DFT results

r²SCAN predicts that Sr4Mn2O7 (space group P21/c) has a fastest magnon speed of 16 km/s.